Simulation summary

Task: estimate the r²SCAN result for a neutral Pt vacancy (site 5 of 5) in Pt5Cu4 in P1 (36-atom cell).
Answer: mean outward shift of the defect site's first shell of neighbours -0.049 Å and largest shift of a host atom 0.083 Å

Task: estimate the r2SCAN + SOC result for Co2 Ga2 La1 Y1 in P-3m1.
Answer: orbital moments (spins along a, Co) 0.089 μB

Q: What does r2SCAN+U give for B2 Mn1 O6 Sn1 in R-3?
A: The field gradient Vzz (B) is 2.76 ×10²¹ V/m², the field gradient's asymmetry (B) is 0.00, the quadrupole coupling size (B) is 2.71 MHz, the highest NQR line (B) is 1.36 MHz, the field gradient Vzz (O) is -8.25 ×10²¹ V/m² and the field gradient's asymmetry (O) is 0.69.

Task: estimate the r²SCAN result for Ba1 Be1 N3 Pu1 in P21/m.
Answer: sizes of spin moments (with spin-orbit coupling, Pu) 2.82 μB and net spin moment (with spin-orbit coupling) 2.86 μB per formula unit

Task: estimate the TM result for K2ZrTaO6 in Fm-3m (+2.25% biaxial strain in the (001) plane).
Answer: density of states within about 0.2 eV of the Fermi level 0.546 states/eV per atom

Q: What does r2SCAN with HSE06 band edges give for a H_{i} center in Bi1 O3 Sr1 in C2/c (μi fixed by the host's decomposition phases) (remark: further charges may be stable)?
A: The formation energy with Fermi level in mid gap is 0.66 eV.

Task: estimate the r²SCAN result for O8 P2 Sr1 Zr1 in C2/m.
Answer: lattice constant a 8.329 Å, lattice constant b 5.339 Å, lattice constant c 7.552 Å, density 3.650 g/cm³, mean distance to the nearest neighbour 1.661 Å and β of the conventional cell 92.26 °

Q: What does r²SCAN give for La2 N6 Np1 Pu1 in P21/c?
A: The largest spin moment within a sphere is 1.92 μB, the mean spin splitting in the top 1 eV of filled states is 0.025 eV, the mean spin splitting in the bottom 1 eV of empty states is 0.043 eV and the best other order less best altermagnet is 0.2 meV per magnetic atom.

Q: What does r2SCAN + SOC give for free holes in Ag1 Au1 F6 in R-3 (remark: The undoped crystal's own electrons and holes change the coefficient by 10 μV/K or more up to 10¹⁸ per cm³ at 600 K and up to 10¹⁹ at 900 K, and the second set's often at heavier doping and lower temperature too. Those values hang on the gap, and on giving electrons and holes the same relaxation time. r2SCAN usually makes a gap too narrow. HSE06 gives these bands a gap of 1.39 eV)?
A: The Seebeck coefficient at 300 K (doping 1e+18 per cm³) is 720 μV/K, the Seebeck coefficient at 300 K (doping 1e+19 per cm³) is 522 μV/K, the Seebeck coefficient at 300 K (doping 1e+20 per cm³) is 325 μV/K and the Seebeck coefficient at 300 K (doping 1e+21 per cm³) is 140 μV/K.

Q: What does r²SCAN give for Ga3 Ni1 Rh2 Sc3 in P-62m?
A: The states at the Fermi level is 0.53 per eV per atom.

Task: estimate the r2SCAN+rVV10 result for the Mössbauer signal from 119Sn nuclei in Ag3 Sn4 Te8 in C2/m.
Answer: mean isomer shift against CaSnO3 or SnO2 2.64 mm/s

Q: What does HSE06 give for TaNbV in Imma?
A: The formation energy is -0.03 eV per atom.

Task: estimate the HSE06 result for Li2C5O5·2H2O in C2/c.
Answer: electronic permittivity 2.90, refractive index 1.70, birefringence 0.340, reflectance below the gap 0.068 and electronic polarisability 16.0 Å³ per formula unit

Q: What does r²SCAN give for Nb2Ta in C2/m (+1.5% uniaxial strain along [100])?
A: The lattice constant a is 4.734 Å, the lattice constant b is 4.631 Å, the lattice constant c is 5.480 Å, the density is 11.23 g/cm³, the mean distance to the nearest neighbour is 2.834 Å and the shortest distance from Ta to its first shell of neighbours is 2.851 Å.

Q: What does r2SCAN+rVV10 give for P-4m2 CdZnTe2(100) [zincblende (110)] on R-3m SrCN2(01-12)?
A: The work of separation is 0.395 J/m², the shortest distance across is 2.03 Å and the interface dipole is 1.17 eV.

Q: What does r2SCANh give for Au1 O2 Y1 in R-3m?
A: The calculated least direct gap is 3.62 eV, the calculated band gap with spin-orbit coupling is 3.32 eV, the density is 8.04 g/cm³ and the energy above competing phases is 49 meV/atom.